2H-tin(IV) sulfide, biaxially strained by +2% in the (0001) plane | r2SCAN+D3(BJ) | harmonic mean of the directional hole effective masses: 0.542 mₑ | strain energy per atom: 8.883 meV/atom | mean in-plane stress σ∥ (positive = tensile): 3.047 GPa
NaPCO [R3m, no. 160] | LDA | harmonic mean of the directional hole effective masses: 1.096 mₑ
Sr2HfPbO6 [P4/mmm] | r2SCAN+rVV10 (remark: doubtful) | harmonic mean of the directional hole effective masses: 0.549 mₑ
zinc-blende gallium(III) phosphide [F4̄3m, no. 216], 1 GPa | PBEsol | harmonic mean of the directional hole effective masses: 0.210 mₑ | modulus of rigidity (Hill average): 53.14 GPa | Hill-averaged Young's modulus: 133.0 GPa | single-crystal elastic constant C11: 138.6 GPa | single-crystal elastic constant C12: 64.28 GPa [experiment: GaP (F-43m) at ambient pressure: shear modulus = 56 GPa (polycrystal, 298 K), Young's modulus = 139 GPa (polycrystal, 298 K), C12 = 62.03 GPa; GaP (sphalerite, F-43m) at ambient pressure: hole mass = 0.67 m_e; GaP (zincblende, F-43m): C11 = 141.2 GPa (single crystal, 300 K, n-type, 1-8e16 cm-3)]
GaYN₂ (gallium yttrium nitride) [P4̄m2, no. 115] | PBEsol | harmonic mean of the directional hole effective masses: 1.358 mₑ | modulus of rigidity (Hill average): 32.62 GPa | Hill-averaged Young's modulus: 90.65 GPa | single-crystal elastic constant C11: 224.7 GPa | single-crystal elastic constant C12: 67.51 GPa
ordered W₀.₅Mo₀.₅Te₂ [P6̄m2, no. 187] | GLLB-SC | harmonic mean of the directional hole effective masses: 0.517 mₑ
GaAl₂P₂As [I4̄m2, no. 119] | rSCAN | harmonic mean of the directional hole effective masses: 0.282 mₑ
B1 calcium sulphide, uniaxial strain ε = +1.2% along [001] | PBEsol | harmonic mean of the directional hole effective masses: 0.476 mₑ | modulus of rigidity (Hill average): 41.30 GPa | Hill-averaged Young's modulus: 100.6 GPa | strain energy per atom: 1.247 meV/atom | uniaxial tensile stress (negative in compression): 1.472 GPa